Computed values

Q: What does r2SCAN meta-GGA give for tetragonal Sr5Sn2Ge (I4/mcm, tetragonal) (remark: the magnetic order is undecided)?
A: The magnetic moment per atom is 0.0 μB/atom.

Task: estimate the r2SCAN meta-GGA result for tetragonal Na5Sm4Si4O16F (I-4, tetragonal).
Answer: largest linear electro-optic coefficient 0.29 pm/V, maximum n³r 1.51 pm/V and max. EO figure of merit n³r/εr (εr parallel to the field) 0.13 pm/V

Task: estimate the optB86b-vdW result for monoclinic Cu2Te2S (C2/m, monoclinic) (-1.5% isotropic strain within the (001) plane).
Answer: mean density of states in a window of roughly ±0.2 eV centred on EF 0.463 states/eV per atom

Task: estimate the r2SCAN meta-GGA result for monoclinic La4IrSn (P21/m, monoclinic).
Answer: ΔHf -0.7 eV/atom

Task: estimate the HSE06 hybrid DFT result for Sn on In's site in In2Ti2O7 (C2/m).
Answer: trap level Et − Ev (+1/-1) 4.06 eV and trap depth Ec − Et (+1/-1) 0.80 eV

Task: estimate the r2SCAN meta-GGA result for Ta4CoAs (I422).
Answer: Ta 5d PDOS at EF (states/eV/Ta atom) 0.30, Co 3d PDOS at EF (states/eV/Co atom) 0.43, As 4s PDOS at EF (states/eV/As atom) 0.003 and As 4p PDOS at EF (states/eV/As atom) 0.020

Q: What does r2SCAN+rVV10 give for Y4PdNi2Zn (R-3m)?
A: The mean atomic volume is 20 Å3/atom.

Task: estimate the r2SCAN+rVV10 result for monoclinic Tl5InO4 (C2/m, monoclinic).
Answer: hole effective mass along b 0.30 m_0, valence-band hole effective mass at an angle of 4° to c 0.59 m_0 and hole mass 4° off the bc-plane normal 7.1 m_0

Task: estimate the r2SCAN+rVV10 result for cubic Cs4SiTe4 (P-43n, cubic) (temperature: 300 K).
Answer: 100 × F_cubic/F_harmonic at classical thermal displacements 25, 4ph percentage of the scattering rate of heat-carrying modes 7 and percentage contribution of tunneling to thermal conductivity 41

Q: What does r2SCAN meta-GGA give for YMgCu4 (F-43m)?
A: The real part of the dielectric constant at a wavelength of 633 nm is -12 and the imaginary part of the dielectric function at 633 nm is 14.

Task: estimate the r2SCAN meta-GGA result for cubic ScGa (Pm-3m, cubic).
Answer: mean Bader charge on scandium atoms 1.36 e and mean Bader charge on gallium atoms -1.36 e

Task: estimate the r2SCAN meta-GGA result for orthorhombic SrIn6Sn5 (Immm, orthorhombic).
Answer: mean atomic volume 28 Å3/atom

Task: estimate the r2SCAN meta-GGA result for RhPd3Pt2 (P4/mmm).
Answer: small-sphere absorption in water over the 400–700 nm range 11 μm²/μm³ and small-sphere absorption in water over the 700–1350 nm range 2.2 μm²/μm³

Task: estimate the r2SCAN meta-GGA result for trigonal BaBi2O6 (P-31m, trigonal).
Answer: static dielectric constant κ 11

Q: What does HISS give for the tetragonal GdRu4Sn6 (100) surface (I-42m, tetragonal) (t_film = 10.2 Å) (remark: doubtful: it includes the strain energy of another functional's geometry)?
A: The E_surf is 1.7 J/m^2.

Q: What does HSE06 hybrid DFT give for monoclinic AgPdF4 (C2/c, monoclinic)?
A: The theoretical minimum direct band gap is 2.08 eV.